First-principles data

Crystal & Space group & Theory & Remark & Result \\
\hline
TaMnCoAl & F$\bar{4}$3m, #216 & WC & - & cell volume (Z = 4) 204.9 Å³ \\
ZnCd$_5$S$_2$Se$_4$ & R3, #146 & r²SCAN & - & unit cell volume (hexagonal axes) 957.3 Å³; number of atoms in the cell 36 \\
tetragonal Ag2FeCuAs2O8 & P-4 & PET-OMat-S (machine-learned potential) & doubtful: it relaxed to a cell whose proportions differ from the given one's by over 8% & conventional cell volume (14 atoms) 212.6 Å³; volume per atom 15.19 Å³ \\
In10Ga4Se21 & P31c & r²SCAN+rVV10 & - & volume of the unit cell 1896 Å³; number of atoms in the cell 70; volume per atom 27.08 Å³ \\
B27 hafnium monoboride & - & r²SCAN & - & unit-cell volume (Z = 4) 103.3 Å³ \\
RbTlSO4 & Cmcm & r²SCAN & - & unit-cell volume 517.7 Å³; number of formula units Z 4 \\
Zr3In & Pm-3n & r²SCAN & - & conventional cell volume (8 atoms) 180.0 Å³ \\
Cs2AlH3 & P63mc & r²SCAN & - & unit cell volume (Z = 2) 327.5 Å³ \\
Cd$_4$AsSe$_2$I & Ama2, #40 & MACE-MPA-0+D3(BJ) (machine-learned potential) & - & unit-cell volume (Z = 4) 994.9 Å³ \\
WPtAu & P4/nmm & HSE & - & unit-cell volume (Z = 2) 96.56 Å³; volume per atom 16.09 Å³ \\
V$_4$Ir$_2$CN & P$\bar{3}$m1, #164 & r²SCAN & - & cell volume 90.40 Å³; number of atoms in the cell 8 \\
YMnSi & I4/mmm, #139 & r²SCAN & - & volume of the unit cell (Z = 4) 233.5 Å³ \\
cobalt ditelluride & Pa$\bar{3}$, #205 & rev-vdW-DF2 & - & unit cell volume 247.9 Å³; number of atoms in the cell 12; volume per atom 20.66 Å³ \\
MgCu$_2$Zn$_4$ & I4/mmm, #139 & r²SCAN & - & unit cell volume (Z = 2) 198.7 Å³ \\
CaYAg$_2$Ge$_2$ & P$\bar{3}$m1, #164 & HSE & - & volume of the conventional unit cell 132.0 Å³; number of formula units Z 1 \\
ZnSeS2 & Ama2 & r²SCAN & - & unit-cell volume (Z = 4) 373.1 Å³ \\
C5H8F4N2O & C2/c & r²SCAN+D3(BJ) & - & unit cell volume (Z = 4) 693.6 Å³; volume per atom 8.670 Å³ \\
InGa$_2$Al$_2$P$_5$ & Imm2, #44 & r²SCAN+D3(BJ)-ATM & - & unit cell volume (20 atoms) 423.5 Å³ \\
rhombohedral InGaAl3P5 & R3m & r²SCAN & - & conventional cell volume (hexagonal axes) 644.4 Å³; number of atoms in the cell 30; volume per atom 21.48 Å³ \\
ThAlCN & P6$_3$mc, #186 & r²SCAN+rVV10 & - & unit cell volume (8 atoms) 122.9 Å³ \\
Ca2AgIn7 & P-4m2 & r²SCAN & - & cell volume (10 atoms) 267.4 Å³ \\
Ba$_2$Cd$_2$Au$_4$ZnAg & C222, #21 & vdW-DF-C09 & - & unit-cell volume (20 atoms) 478.8 Å³ \\
vacancy-ordered double perovskite cesium tellurium iodide & - & MACE-MPA-0 (machine-learned potential) & - & conventional cell volume (Z = 4) 1784 Å³ \\
Fe$_4$O$_5$ & Cmcm, #63 & revPBE+D3 & D3 may have made this false & unit cell volume (36 atoms) 360.7 Å³; volume per atom 10.02 Å³ \\
TlCdHfF$_7$ & Cmcm, #63 & PBE0 & - & unit cell volume (Z = 4) 655.6 Å³ \\
VReSTe3 & P3m1 & r²SCAN+D3(BJ) & - & unit cell volume (Z = 1) 136.5 Å³ \\
MoSi2-type Cr$_2$Al & - & r²SCAN & - & cell volume 73.69 Å³; number of atoms in the cell 6; volume per atom 12.28 Å³ \\
ZrCuGa & P6$_3$/mmc, #194 & r²SCAN & - & volume of the unit cell 98.79 Å³; number of atoms in the cell 6 \\
Y$_5$Se$_7$ & C2/m, #12 & r²SCAN+rVV10 & - & volume of the conventional unit cell 616.8 Å³; number of atoms in the cell 24 \\
SnSi$_5$ & I$\bar{4}$m2, #119 & WC & - & volume of the conventional unit cell 269.0 Å³; number of atoms in the cell 12; volume per atom 22.42 Å³ \\
B2 ScAg & Pm$\bar{3}$m, #221 & GGA-PBEsol & - & volume of the unit cell 38.67 Å³; number of formula units Z 1; volume per atom 19.34 Å³ \\
rutile hafnium oxide & P4$_2$/mnm, #136 & PW91 & - & volume of the unit cell 76.11 Å³; number of atoms in the cell 6; volume per atom 12.69 Å³ \\